DFT results

At the r2SCAN shifted to the HSE06 gap level, Cu2ZnSnS4 (space group Pmn2_1) shows a real part of the refractive index for E ∥ a at 589 nm of 2.72, a refractive index at 589 nm for light polarized along b of 2.97 and a refractive index n in the crystallographic c direction at λ = 589 nm of 3.01. In experiments on Cu2ZnSnS4 (I-4), the refractive index is 2.812 (at 619.9 nm, 300 K, spectroscopic ellipsometry) and the refractive index is 1.912 (at 193.7 nm, 300 K, spectroscopic ellipsometry). According to r2SCAN with HSE06 band edges, Si on N's site in w-BN (space group P63mc) (in the growth that favours it most) (remark: further charges may be stable) has a midgap formation energy of 9.45 eV.